crystal, symmetry, system, functional, result
TaW₃Cu₂, #65, "uniaxially strained by +3% along [010], zero transverse strain", HISS, N(E) within ~0.2 eV of EF 0.578 states/eV per atom; energy relative to the unstrained structure 15.23 meV atom⁻¹; stress along the uniaxial loading direction (positive for tension) 10.56 GPa
CuZr, Cm, -, DFT-r2SCAN, N(E) within ~0.2 eV of EF 0.923 states/eV per atom
kotulskite (PdTe), #194, -, DFT-PBEsol, N(E) within ~0.2 eV of EF 0.494 states/eV per atom; average Fermi velocity 6.050 10⁵ m/s; G_VRH 23.81 GPa; E_Hill 66.90 GPa; elastic stiffness c11 152.5 GPa; elastic stiffness c12 115.2 GPa
PdNiSi2, Pmm2, -, DFT-HSE06, N(E) within ~0.2 eV of EF 0.207 states/eV per atom; average Fermi velocity 8.599 10⁵ m/s
Y₂Ir₂Cu, #71, -, DFT-HSE06, "N(E) within ~0.2 eV of EF 0.415 states/eV per atom; G_VRH 39.48 GPa; E_Hill 107.2 GPa; polycrystalline Poisson's ratio ν (Hill average) 0.358; polycrystalline longitudinal sound velocity 4.093 km/s; speed of sound (shear waves, polycrystal) 1.926 km/s"
YNi₃Al₂, #65, -, LAK, N(E) within ~0.2 eV of EF 0.713 states/eV per atom
LaSn, #63, -, DFT-r2SCAN, N(E) within ~0.2 eV of EF 0.743 states/eV per atom; average Fermi velocity 3.535 10⁵ m/s; directionally averaged bare plasma frequency 2.850 eV; mean ρ0 × λ over crystal directions 23.97 10⁻¹⁶ Ω m²
NbTaRuC, #187, -, HSEsol, N(E) within ~0.2 eV of EF 0.472 states/eV per atom
K₂In₂O₂TeS, #25, -, DFT-r2SCAN, N(E) within ~0.2 eV of EF 0.169 states/eV per atom
ZrTiAg, #107, uniaxially strained by +2% along [100], DFT-r2SCAN, N(E) within ~0.2 eV of EF 0.549 states/eV per atom; average Fermi velocity 3.625 10⁵ m/s; energy relative to the unstrained structure 2.423 meV atom⁻¹; stress along the uniaxial loading direction (positive for tension) 2.038 GPa
CaLa₂P, -, "(112̄0) thin film, thickness ≈ 8 Å, indices referred to the ordered cell, Mg substituted for the outermost Ca", DFT-PBEsol, N(E) within ~0.2 eV of EF 1.319 states/eV per atom
Pt₃Ni₂In, #123, -, DFT-PBEsol, N(E) within ~0.2 eV of EF 1.067 states/eV per atom; degree of spin polarisation around EF -43.38 %; G_VRH 50.27 GPa; E_Hill 140.1 GPa; elastic stiffness c11 261.9 GPa; elastic stiffness c12 187.2 GPa